Calculated properties

r²SCAN predicts that monoclinic Al4FeMn2 in C2/m has a total magnetic moment of 0.00 μB per formula unit. r²SCAN predicts that TmMg7 in Cmcm (remark: 4f moments left out) has a magnetic moment per formula unit of 0.00 μB. rev-vdW-DF2 predicts that tetragonal AuK in I4/mmm has a magnetic moment of 0.00 μB/formula unit. r²SCAN gives tetragonal AlMn4Ti3 in P4/mmm a magnetic moment of 6.23 μB per formula unit. r²SCAN predicts that cubic CaCl2 in Pa-3 has a net moment per formula unit of 0.00 μB. r²SCAN+rVV10 predicts that triclinic CrMnZnTe3 in P1 has a total spin moment per formula unit of 0.00 μB. GGA-PBEsol gives Fe3Au2 in P4/mmm (remark: another spin order may be lower) a magnetic moment of 8.16 μB/formula unit. HSE06+D3(BJ) gives monoclinic Pt3V2Se5Te5 in Cm (remark: another spin order may be lower) a net magnetic moment per formula unit of 2.10 μB. r²SCAN gives cubic In3La in Pm-3m a total magnetic moment of 0.00 μB/formula unit. MS-PBEl predicts that rhombohedral FeVF6 in R-3 has a net magnetic moment per formula unit of 3.00 μB. GGA-PBE predicts that orthorhombic PdNa2S2 in Cmc2_1 has a total spin moment of 0.00 μB per formula unit. HSEsol predicts that orthorhombic Al3ZnAs3S in Pmn2_1 has a total spin moment of 0.00 μB per formula unit. r²SCAN predicts that K2OsO4 in P-62m has a net magnetic moment of 0.00 μB/formula unit. PBE+U predicts that rhombohedral CdMn4O8 in R-3m (remark: another spin order may be lower) has a net moment of 14.00 μB per formula unit. r²SCAN+U predicts that monoclinic TaMnO4 in P2/c has a total spin moment of 4.00 μB/formula unit. r²SCAN+rVV10 gives triclinic Hg2Ag2GeO5 in P1 a magnetic moment of 0.00 μB per formula unit. r²SCAN gives monoclinic IrBiSe in P2_1/c a net moment of 0.00 μB per formula unit. HSE predicts that monoclinic ZnAg2SiS4 in Pc has a total magnetic moment of 0.00 μB/formula unit. r²SCAN predicts that Ca3RuCu2 in Pnma has a magnetic moment of 0.00 μB/formula unit. r²SCAN predicts that NaSrP in P4/nmm has a net moment per formula unit of 0.00 μB. HSE12s predicts that rhombohedral Ni3W in R-3m (remark: another spin order may be lower) has a net magnetic moment per formula unit of 4.98 μB. r²SCAN+rVV10 gives triclinic Zr2Y5BCl12 in P-1 a total spin moment of 0.00 μB per formula unit. r²SCAN gives cubic LiCl in Pm-3n a magnetic moment of 0.00 μB per formula unit. r²SCAN gives orthorhombic Cu3Pd2Ca in Cmmm a net magnetic moment of 0.00 μB per formula unit. HSE gives orthorhombic AuCs2Cl4 in Cmmm a total spin moment of 0.00 μB/formula unit. rev-vdW-DF2 gives tetragonal HgCu2Nd2 in P4/mbm (remark: 4f moments left out) a net magnetic moment of 0.00 μB per formula unit. r²SCAN gives SrPtSb in P-6m2 a net moment of 0.00 μB per formula unit. r²SCAN predicts that tetragonal Cu3Fe6Mn5 in P4mm (remark: the magnetic order is undecided) has a total magnetic moment of 15.17 μB/formula unit. r²SCAN gives cubic AuRb in P-43n a total magnetic moment of 0.00 μB/formula unit. HSE gives monoclinic WBa4O7 in P2_1/c a total spin moment of 0.00 μB/formula unit. LDA gives tetragonal Tl2VF4 in I4/mmm (remark: other calculations of this phase find no net moment) a total magnetic moment per formula unit of 2.89 μB. optB88-vdW predicts that hexagonal GaPtMn (remark: in its own antiferromagnetic order) has a net moment of 0.00 μB/formula unit.